cubic MgCo<sub>2</sub>S<sub>4</sub> (#227) by DFT (r2SCAN) => one-dimensional r.m.s. amplitude of vibration of magnesium atoms at 298 K 0.086 Å, one-dimensional r.m.s. amplitude of vibration of cobalt atoms at 298 K 0.067 Å, one-dimensional r.m.s. amplitude of vibration of sulfur atoms at 298 K 0.076 Å
Al2TeSe2 (I41md) by r2SCAN+rVV10 => one-dimensional r.m.s. amplitude of vibration of aluminum atoms at 298 K 0.113 Å, one-dimensional r.m.s. amplitude of vibration of tellurium atoms at 298 K 0.140 Å, one-dimensional r.m.s. amplitude of vibration of selenium atoms at 298 K 0.110 Å
Ba7Fe(BO3)6 (R-3) by r2SCAN+U => one-dimensional r.m.s. amplitude of vibration of barium atoms at 298 K 0.103 Å, one-dimensional r.m.s. amplitude of vibration of iron atoms at 298 K 0.083 Å, one-dimensional r.m.s. amplitude of vibration of boron atoms at 298 K 0.092 Å, one-dimensional r.m.s. amplitude of vibration of oxygen atoms at 298 K 0.110 Å
orthorhombic BaSrAuN (#63) by r2SCAN+rVV10 => one-dimensional r.m.s. amplitude of vibration of barium atoms at 298 K 0.111 Å, one-dimensional r.m.s. amplitude of vibration of strontium atoms at 298 K 0.099 Å, one-dimensional r.m.s. amplitude of vibration of gold atoms at 298 K 0.151 Å, one-dimensional r.m.s. amplitude of vibration of nitrogen atoms at 298 K 0.112 Å
inverse trirutile Cr<sub>2</sub>MoO<sub>6</sub> by r2SCAN+U => one-dimensional r.m.s. amplitude of vibration of chromium atoms at 298 K 0.055 Å, one-dimensional r.m.s. amplitude of vibration of molybdenum atoms at 298 K 0.053 Å, one-dimensional r.m.s. amplitude of vibration of oxygen atoms at 298 K 0.068 Å
cubic Y<sub>6</sub>Pt<sub>13</sub>Al<sub>4</sub> (#229) by DFT (r2SCAN) => one-dimensional r.m.s. amplitude of vibration of yttrium atoms at 298 K 0.078 Å, one-dimensional r.m.s. amplitude of vibration of platinum atoms at 298 K 0.074 Å, one-dimensional r.m.s. amplitude of vibration of aluminum atoms at 298 K 0.081 Å
CaC2-type BaO<sub>2</sub> by DFT (r2SCAN) => one-dimensional r.m.s. amplitude of vibration of barium atoms at 298 K 0.087 Å, one-dimensional r.m.s. amplitude of vibration of oxygen atoms at 298 K 0.111 Å
wurtz-stannite Cu<sub>2</sub>MnSiSe<sub>4</sub> by DFT (r2SCAN) => one-dimensional r.m.s. amplitude of vibration of copper atoms at 298 K 0.134 Å, one-dimensional r.m.s. amplitude of vibration of manganese atoms at 298 K 0.124 Å, one-dimensional r.m.s. amplitude of vibration of silicon atoms at 298 K 0.094 Å, one-dimensional r.m.s. amplitude of vibration of selenium atoms at 298 K 0.103 Å
monoclinic AgSi<sub>2</sub>BO<sub>6</sub> (#15) by DFT (r2SCAN) => one-dimensional r.m.s. amplitude of vibration of silver atoms at 298 K 0.139 Å, one-dimensional r.m.s. amplitude of vibration of silicon atoms at 298 K 0.066 Å, one-dimensional r.m.s. amplitude of vibration of boron atoms at 298 K 0.076 Å, one-dimensional r.m.s. amplitude of vibration of oxygen atoms at 298 K 0.096 Å
karrooite (MgTi2O5) (Cmcm) by DFT (r2SCAN) => one-dimensional r.m.s. amplitude of vibration of magnesium atoms at 298 K 0.071 Å, one-dimensional r.m.s. amplitude of vibration of titanium atoms at 298 K 0.063 Å, one-dimensional r.m.s. amplitude of vibration of oxygen atoms at 298 K 0.078 Å